BaSrZnAs2 (Cmc21) was studied in HSE06, where its lowest optical phonon frequency at Γ (imaginary shown as negative) equals 60.52 cm⁻¹. Within r2SCAN, Fr₆H₂BrCl₃ (Cm) is found to have a lowest optical phonon frequency at Γ (imaginary shown as negative) of 20.41 cm⁻¹, an average high-frequency dielectric constant of 2.621 and an orientationally averaged refractive index in the long-wavelength limit of 1.619. TaRh3B (Pm-3m) was studied in PET-MAD-S 1.6 (machine-learned potential), where its lowest optical phonon frequency at Γ (imaginary shown as negative) equals 36.11 cm⁻¹. CaGe (Cmcm) (under biaxial strain of -3% in the (001) plane) was studied in MACE-MPA-0 (machine-learned potential), where its lowest optical phonon frequency at Γ (imaginary shown as negative) equals 90.18 cm⁻¹. LaNi₂P₂ (I4/mmm) (pressurized to 6 GPa) was studied in HSE06, where its lowest optical phonon frequency at Γ (imaginary shown as negative) equals 124.5 cm⁻¹. NaCuHgGeSSe3 (P1) was studied in r2SCAN, where its lowest optical phonon frequency at Γ (imaginary shown as negative) equals 30.13 cm⁻¹. Within PBEsol, Ge₂BiSbTe₅ (Cm) is found to have a lowest optical phonon frequency at Γ (imaginary shown as negative) of -46.79 cm⁻¹. Within PET-OMat-S+D3(BJ) (machine-learned potential), Na₂LiTaS₄ (P4̄2m) (uniaxial strain ε = +2% along [100]) is found to have a lowest optical phonon frequency at Γ (imaginary shown as negative) of 32.15 cm⁻¹. Within PBEsol, TiVGe (P6̄2m) is found to have a lowest optical phonon frequency at Γ (imaginary shown as negative) of 122.9 cm⁻¹. Ru₃Al₅ (I4mm) was studied in PBEsol, where its lowest optical phonon frequency at Γ (imaginary shown as negative) equals 56.66 cm⁻¹. HfZrRu₂Sb₂ (P4̄m2) (uniaxial strain ε = -1.2% along [110]) was studied in PBEsol, where its lowest optical phonon frequency at Γ (imaginary shown as negative) equals 92.46 cm⁻¹. Within rVV10, C10H6N4O4 (Fmmm) is found to have a lowest optical phonon frequency at Γ (imaginary shown as negative) of 81.89 cm⁻¹.